Calculated properties

Sc2InAlN4 (space group P3m1), at 8 GPa by r2SCAN => dilatation ΔV/V -9.257 %
AlCl3 (space group R-3), at p = 3 GPa by HSE06+D3 => dilatation ΔV/V -11.94 %